Computed values

formula & symmetry & system & method & remark & result \\
\hline
ZnMg$_{3}$S$_{4}$ & P$\bar{4}$3m & Li-for-Mg substitution (Li$_\text{Mg}$), growth conditions giving the lowest defect formation energy & r2SCAN with HSE06 band edges & - & defect formation energy at the valence band maximum (q = +1) 0.95 eV; defect formation energy at the valence band maximum (q = 0) 1.12 eV; defect formation energy at the valence band maximum (q = -1) 2.25 eV \\
InBiTe$_{3}$ & P2$_{1}$/m & - & r2SCAN + spin-orbit coupling & The undoped crystal's own electrons and holes change the coefficient by 10 μV/K or more up to 10¹⁹ per cm³ at 300 K, up to 10²⁰ at 600 K and up to 10²⁰ at 900 K, and the second set's often at heavier doping and lower temperature too. Those values, of which some even have their sign reversed, hang on the gap, and on giving electrons and holes the same relaxation time. r2SCAN usually makes a gap too narrow. HSE06 gives these bands a gap of 0.24 eV & 300 K undoped thermopower along the axis of third-highest σ -158 μV/K; 600 K undoped thermopower along the axis of third-highest σ -117 μV/K; 900 K undoped thermopower along the axis of third-highest σ -93 μV/K \\